Calculations on HfTi2GeO8 [Cmmm] with MS1 yield a conventional cell volume (24 atoms) of 258.3 Å³.
Calculations on Mn$_{13}$Ge$_{2}$ [C2/m, No. 12] with DFT (r2SCAN) yield a conventional cell volume of 428.7 Å³ and a number of atoms in the cell of 30.
With DFT-PBEsol, we obtain for Ta$_{2}$Cr$_{4}$Si$_{5}$ [Ibam, No. 72] a conventional cell volume (Z = 4) of 556.2 Å³ and a volume per atom of 12.64 Å³.
Calculations on CsNaPuF$_{6}$ [P-31c, No. 163] with DFT (r2SCAN) yield a conventional cell volume of 399.6 Å³, a number of formula units Z of 2 and a volume per atom of 22.20 Å³.
Calculations on Sc$_{3}$GaO [Pm-3m, No. 221] with rMS-RPBEl yield a conventional cell volume (5 atoms) of 84.26 Å³.
Calculations on Ti$_{4}$MnFe$_{2}$Pd [P4/mmm, No. 123] with SevenNet-0 (machine-learned potential) yield a conventional cell volume (8 atoms) of 109.6 Å³.
With PET-OMat-S (machine-learned potential), we obtain for Au2CuAl [Cmmm] a conventional cell volume of 124.4 Å³ and a number of formula units Z of 2.
Calculations on Ni$_{7}$Cu [Fm-3m, No. 225] with hybrid DFT (HSE06) yield a conventional cell volume (32 atoms) of 355.0 Å³.
Calculations on Mg$_{2}$NCl [R-3m, No. 166] with DFT (r2SCAN) yield a conventional cell volume (hexagonal axes, Z = 3) of 167.4 Å³ and a volume per atom of 13.95 Å³.
Calculations on Al$_{2}$Ga$_{2}$SbAs$_{3}$ [Pmm2, No. 25] with hybrid DFT (HSE06) yield a conventional cell volume (8 atoms) of 195.3 Å³ and a volume per atom of 24.41 Å³.
With DFT (r2SCAN), we obtain for GaNi$_{6}$Si [P4/mmm, No. 123] a conventional cell volume of 86.02 Å³ and a number of formula units Z of 1.
Calculations on Hf2TaN4 [Fd-3m] with DFT (r2SCAN) yield a conventional cell volume of 711.8 Å³ and a number of atoms in the cell of 56.